Calculated properties

Compound & Symmetry & Theory & Result \\
\hline
V₅TlS₈ & Cm & r2SCAN meta-GGA & Tl-site Vzz -5.59 ×10²¹ V/m²; Tl-site field-gradient asymmetry parameter 0.53 \\
Zn₂Mg₃Ba & C2/m & r2SCAN meta-GGA & Ba-site Vzz 4.08 ×10²¹ V/m²; Ba-site field-gradient asymmetry parameter 0.85; Ba NQCC (absolute value) 23.3 MHz; highest ν_NQR(Ba) 13.0 MHz \\
Al₂MnCoBa₂F₁₄ & C2/c & r2SCAN+U & Ba-site Vzz 3.83 ×10²¹ V/m²; Ba-site field-gradient asymmetry parameter 0.26; Ba NQCC (absolute value) 21.9 MHz; highest ν_NQR(Ba) 11.1 MHz; Co-site Vzz 8.98 ×10²¹ V/m²; Co-site field-gradient asymmetry parameter 0.31 \\
Y3NiIn3Si2 & P-62m & r2SCAN meta-GGA & In-site Vzz -9.97 ×10²¹ V/m²; In-site field-gradient asymmetry parameter 0.11; In NQCC (absolute value) 186 MHz; highest ν_NQR(In) 31.0 MHz; Si-site Vzz -4.03 ×10²¹ V/m²; Si-site field-gradient asymmetry parameter 0.00 \\
La₄SiTeS₂ & P2/m & r2SCAN+rVV10 & Si-site Vzz 0.28 ×10²¹ V/m²; Si-site field-gradient asymmetry parameter 0.57; Te-site Vzz -3.41 ×10²¹ V/m²; Te-site field-gradient asymmetry parameter 0.85 \\
Pt₃Rh₂Y & Cmmm & r2SCAN meta-GGA & Y-site Vzz 9.56 ×10²¹ V/m²; Y-site field-gradient asymmetry parameter 0.11; Rh-site Vzz 1.61 ×10²¹ V/m² \\
Ir₃Hf & Pm-3m & r2SCAN meta-GGA & Hf-site Vzz 0.00 ×10²¹ V/m² \\
InCs₉O₄ & I4/mcm & r2SCAN+rVV10 & In-site Vzz -2.99 ×10²¹ V/m²; In-site field-gradient asymmetry parameter 0.00; In NQCC (absolute value) 55.7 MHz; highest ν_NQR(In) 9.29 MHz; O-site Vzz 5.89 ×10²¹ V/m²; O-site field-gradient asymmetry parameter 0.08 \\
Sr3Pd4Si2 & C2/m & r2SCAN meta-GGA & Si-site Vzz 2.28 ×10²¹ V/m²; Si-site field-gradient asymmetry parameter 0.29 \\
BiLa₆O₁₂ & R-3 & r2SCAN meta-GGA & La-site Vzz -10.5 ×10²¹ V/m²; La-site field-gradient asymmetry parameter 0.88; La NQCC (absolute value) 52.3 MHz; highest ν_NQR(La) 10.3 MHz; Bi-site Vzz 16.6 ×10²¹ V/m²; Bi-site field-gradient asymmetry parameter 0.00 \\
WLaGe₃ & P6₃/mmc & r2SCAN meta-GGA & Ge-site Vzz 5.64 ×10²¹ V/m²; Ge-site field-gradient asymmetry parameter 0.34; Ge NQCC (absolute value) 26.7 MHz; highest ν_NQR(Ge) 4.41 MHz \\
PuIn₂YSe₄ & P2/m & r2SCAN+rVV10 & Y-site Vzz 0.77 ×10²¹ V/m²; Y-site field-gradient asymmetry parameter 0.11 \\
VRbOF₃ & Pbam & r2SCAN+U & Rb-site Vzz 2.76 ×10²¹ V/m²; Rb-site field-gradient asymmetry parameter 0.08; Rb NQCC (absolute value) 8.91 MHz; highest ν_NQR(Rb) 4.46 MHz; V-site Vzz -4.26 ×10²¹ V/m²; V-site field-gradient asymmetry parameter 0.43 \\
PbCuHo & P6₃mc & r2SCAN meta-GGA & Cu-site Vzz -0.23 ×10²¹ V/m²; Cu-site field-gradient asymmetry parameter 0.00; Cu NQCC (absolute value) 1.21 MHz; highest ν_NQR(Cu) 0.603 MHz; Pb-site Vzz 15.1 ×10²¹ V/m²; Pb-site field-gradient asymmetry parameter 0.00 \\
GaCuPt₆ & Fm-3m & r2SCAN meta-GGA & Cu-site Vzz 0.00 ×10²¹ V/m²; Ga-site Vzz 0.00 ×10²¹ V/m² \\
TaLiSiO₅ & P2₁/c & r2SCAN meta-GGA & Li-site Vzz -0.091 ×10²¹ V/m²; Li-site field-gradient asymmetry parameter 0.61; Li NQCC (absolute value) 0.088 MHz; highest ν_NQR(Li) 0.046 MHz; Ta-site Vzz -9.19 ×10²¹ V/m²; Ta-site field-gradient asymmetry parameter 0.78 \\